Ir6Ni5Cr [C2/m] by r2SCAN meta-GGA -> states at Fermi level with spin-orbit coupling 1.07 per eV per atom, cohesive energy with spin-orbit coupling 5.40 eV/atom
Ir4NbCa2Ge3 [P-4m2] by r2SCAN meta-GGA -> states at Fermi level with spin-orbit coupling 0.56 per eV per atom
Ga3Ti10Sb3 [P-62m] by r2SCAN meta-GGA -> states at Fermi level with spin-orbit coupling 0.61 per eV per atom
SnVTa [Cmcm] by r2SCAN meta-GGA -> states at Fermi level with spin-orbit coupling 0.57 per eV per atom
EuAu2(SO4)4 [C2/m] by r2SCAN meta-GGA -> states at Fermi level with spin-orbit coupling 0.53 per eV per atom
Zn2Hf4CN [P-3m1] by r2SCAN meta-GGA -> states at Fermi level with spin-orbit coupling 0.45 per eV per atom, cohesive energy with spin-orbit coupling 5.75 eV/atom
NiHfSi [P63mc] by r2SCAN meta-GGA -> states at Fermi level with spin-orbit coupling 0.19 per eV per atom, cohesive energy with spin-orbit coupling 5.94 eV/atom
Au3PdLa [P21/m] by r2SCAN meta-GGA -> states at Fermi level with spin-orbit coupling 0.35 per eV per atom
AgY4Te3 [Cmmm] by r²SCAN+rVV10 -> states at Fermi level with spin-orbit coupling 0.66 per eV per atom
AlPtPdY [P63mc] by r2SCAN meta-GGA -> states at Fermi level with spin-orbit coupling 0.51 per eV per atom
W5V4Nb2 [P-1] by r2SCAN meta-GGA -> states at Fermi level with spin-orbit coupling 0.89 per eV per atom, cohesive energy with spin-orbit coupling 6.32 eV/atom
BiY3 [P42/n] by r²SCAN+rVV10 -> states at Fermi level with spin-orbit coupling 0.75 per eV per atom
GaCu2AgTe4 [I-42m] by r²SCAN+rVV10 -> states at Fermi level with spin-orbit coupling 0.53 per eV per atom
Pt2RhTa [I4/mmm] by r2SCAN meta-GGA -> states at Fermi level with spin-orbit coupling 0.59 per eV per atom, cohesive energy with spin-orbit coupling 6.48 eV/atom
IrNi6Co2 [C2/m] by r2SCAN meta-GGA -> states at Fermi level with spin-orbit coupling 0.89 per eV per atom, cohesive energy with spin-orbit coupling 4.78 eV/atom
Ir2NiMg8 [C2/m] by r2SCAN meta-GGA -> states at Fermi level with spin-orbit coupling 0.46 per eV per atom, cohesive energy with spin-orbit coupling 3.03 eV/atom
Sc4PTe3 [Cmmm] by r2SCAN meta-GGA -> states at Fermi level with spin-orbit coupling 0.49 per eV per atom
HfAl2Sr3O9 [P-3m1] by r2SCAN meta-GGA -> states at Fermi level with spin-orbit coupling 0.33 per eV per atom
CoTi2Te4 [C2/m] by r2SCAN meta-GGA -> states at Fermi level with spin-orbit coupling 0.56 per eV per atom
Hg3B2F8 [R-3m] by r²SCAN+rVV10 -> states at Fermi level with spin-orbit coupling 0.11 per eV per atom
Hf2Ti3Ge4 [P21/c] by r2SCAN meta-GGA -> states at Fermi level with spin-orbit coupling 0.60 per eV per atom
ordered BaMg0.5Zn0.5Sb2 [I-4m2] by r²SCAN+rVV10 -> states at Fermi level with spin-orbit coupling 0.009 per eV per atom
AuLa5Te4 [I4/m] by r²SCAN+rVV10 -> states at Fermi level with spin-orbit coupling 0.43 per eV per atom
Ga2PtPd [P21] by r2SCAN meta-GGA -> states at Fermi level with spin-orbit coupling 0.22 per eV per atom
Mn2CuAc3O9 [P-3m1] by r²SCAN+U -> states at Fermi level with spin-orbit coupling 0.06 per eV per atom
Sn2In3Mg [Cmmm] by r2SCAN meta-GGA -> states at Fermi level with spin-orbit coupling 0.43 per eV per atom
Fe4RhIr [C2/m] by r2SCAN meta-GGA -> states at Fermi level with spin-orbit coupling 0.51 per eV per atom, cohesive energy with spin-orbit coupling 5.19 eV/atom
CrTa8 [I4/mmm] by r2SCAN meta-GGA -> states at Fermi level with spin-orbit coupling 1.14 per eV per atom, cohesive energy with spin-orbit coupling 7.02 eV/atom
ReScRa2O6 [Fm-3m] by r2SCAN meta-GGA -> states at Fermi level with spin-orbit coupling 0.37 per eV per atom
Fe2Co5Pt5 [C2/m] by r2SCAN meta-GGA -> states at Fermi level with spin-orbit coupling 0.65 per eV per atom, cohesive energy with spin-orbit coupling 4.98 eV/atom
L10 PtCr by r2SCAN meta-GGA -> states at Fermi level with spin-orbit coupling 0.54 per eV per atom, cohesive energy with spin-orbit coupling 4.78 eV/atom
Pt4Mg3Y2 [P21/c] by r2SCAN meta-GGA -> states at Fermi level with spin-orbit coupling 0.38 per eV per atom, cohesive energy with spin-orbit coupling 4.75 eV/atom